Simulation summary

WGe2 (I4/mmm), neutral Ge vacancy, Ge-rich
functional: r2SCAN
E$_f$: 0.94 eV

La2PdCu3Ge4 (P-4m2), neutral Ge vacancy (site 2 of 3), 30-atom cell, from the pure elements
functional: r2SCAN+SOC
remark: doubtful: it includes the strain energy of another functional's geometry
E$_f$: 1.08 eV